Computed values

CsTlPb₂Cl₆ (space group R3, #146) was studied in DFT (PBEsol), where its volume of the unit cell (hexagonal axes) equals 1019 Å³ and its number of atoms in the cell equals 30.
CrNi₂H₂ (space group C2/m, #12) was studied in r2SCAN meta-GGA, where its volume of the unit cell (Z = 2) equals 78.40 Å³.
Zr₅TaC₆ (space group P3̄m1, #164) was studied in r2SCAN meta-GGA, where its volume of the unit cell equals 152.4 Å³ and its number of atoms in the cell equals 12.
Within r2SCAN meta-GGA, Li₃Cu₃As₂S₈ (space group P4̄, #81) is found to have a volume of the unit cell (16 atoms) of 304.0 Å³.